{"compound": "Au6ZnSb", "space_group": "P4/mmm", "method": "DFT (r2SCAN)", "plasma frequency [eV]": 5.85, "square root of the mean-square Fermi velocity [×10⁵ m/s]": 8.31, "ρλ [×10⁻¹⁶ Ω m²]": 12.8, "smallest principal plasma frequency [eV]": 5.43, "plasma frequency along the direction where it is highest [eV]": 6.05, "ρ0λ along the best axis [×10⁻¹⁶ Ω m²]": 12.1}
{"compound": "Pnma YF3(010) on Fm-3m TaC(100)", "method": "r2SCAN+rVV10", "remark": "this method missed its lab check", "film material's bulk k-value (static, out-of-plane)": 8.93, "bulk high-frequency dielectric constant of the film material along the film normal": 2.59}
{"compound": "HfRuRhIn", "space_group": "F-43m", "method": "DFT (r2SCAN)", "C11 [GPa]": 325, "C12 [GPa]": 136, "C44 [GPa]": 110}
{"compound": "AuAsS", "space_group": "Pca2_1", "system": "Br substituting for S", "method": "DD-RSH-CAM", "(1+/1-) transition level above the valence band [eV]": 0.51, "(1+/1-) transition level below the conduction band [eV]": 0.23}
{"compound": "ZrSnF6", "space_group": "P2/c", "system": "F self-interstitial", "method": "hybrid DFT (HSE06)", "(1+/1-) transition level above the valence band [eV]": 1.82, "(1+/1-) transition level below the conduction band [eV]": 3.21}
{"compound": "Ca3YMg4", "space_group": "P4/mmm", "method": "DFT (r2SCAN)", "bandwidth of hyperbolic dispersion [eV]": 0.00, "mean imaginary part of the interband dielectric function from 800 to 2500 nm": 20}
{"compound": "RbGaCr2O8", "space_group": "C2/m", "system": "antisite Cr on the Ga sublattice, in equilibrium with the phases into which the crystal would decompose", "method": "r2SCAN with HSE06 band edges", "remark": "further charges may be stable", "charge-state +3 formation energy (EF at the VB maximum) [eV]": -1.22, "charge-state +2 formation energy (EF at the VB maximum) [eV]": -1.72, "charge-state +1 formation energy (EF at the VB maximum) [eV]": -1.41, "charge-state 0 formation energy (EF at the VB maximum) [eV]": -0.06, "charge-state -1 formation energy (EF at the VB maximum) [eV]": 3.90}
{"compound": "C14H10N4", "space_group": "P-1", "method": "DFT (r2SCAN)", "r²SCAN energy gap without spin-orbit interaction [eV]": 2.46}
{"compound": "CaMnO3", "space_group": "R-3", "method": "r2SCAN+U", "conduction-band effective mass [m₀]": 5.40}
{"compound": "Ti2O3", "space_group": "Immm", "method": "r2SCAN+U", "min(E_non-FM) − EFM [meV per magnetic atom]": -118.7}
{"compound": "Li3ZnAl2", "space_group": "I4_1/amd", "system": "(100) face", "method": "DFT (r2SCAN)", "E_surf [J/m^2]": 0.97}
{"compound": "SrRh2Zn3", "space_group": "P6/mmm", "method": "DFT (r2SCAN)", "bandwidth of hyperbolic dispersion [eV]": 0.00, "mean imaginary part of the interband dielectric function from 800 to 2500 nm": 35}